{"formula": "MgLa2BaO5", "sg": "No. 71", "case": "holes in the valence band", "xc": "r2SCAN with spin–orbit coupling", "Seebeck coefficient (1e+18 cm⁻³ doping, 600 K) [μV/K]": 793, "Seebeck coefficient (1e+19 cm⁻³ doping, 600 K) [μV/K]": 595, "Seebeck coefficient (1e+20 cm⁻³ doping, 600 K) [μV/K]": 397, "Seebeck coefficient (1e+21 cm⁻³ doping, 600 K) [μV/K]": 202}
{"formula": "PbFCl-type BaHCl", "case": "holes in the valence band", "xc": "HSE06 with spin–orbit coupling", "Seebeck coefficient (1e+18 cm⁻³ doping, 600 K) [μV/K]": 756, "Seebeck coefficient (1e+19 cm⁻³ doping, 600 K) [μV/K]": 558, "Seebeck coefficient (1e+20 cm⁻³ doping, 600 K) [μV/K]": 361, "Seebeck coefficient (1e+21 cm⁻³ doping, 600 K) [μV/K]": 173}
{"formula": "C12H12CdN12", "sg": "No. 2", "case": "holes in the valence band", "xc": "r2SCAN with spin–orbit coupling", "remark": "The holes are so heavy that they may hop rather than move in bands, which the calculation assumes", "Seebeck coefficient (1e+18 cm⁻³ doping, 600 K) [μV/K]": 807, "Seebeck coefficient (1e+19 cm⁻³ doping, 600 K) [μV/K]": 609, "Seebeck coefficient (1e+20 cm⁻³ doping, 600 K) [μV/K]": 411, "Seebeck coefficient (1e+21 cm⁻³ doping, 600 K) [μV/K]": 219}
{"formula": "In4SnS8", "sg": "R3m", "case": "holes", "xc": "HSE06 with spin–orbit coupling", "Seebeck coefficient (1e+18 cm⁻³ doping, 600 K) [μV/K]": 799, "Seebeck coefficient (1e+19 cm⁻³ doping, 600 K) [μV/K]": 600, "Seebeck coefficient (1e+20 cm⁻³ doping, 600 K) [μV/K]": 402, "Seebeck coefficient (1e+21 cm⁻³ doping, 600 K) [μV/K]": 205}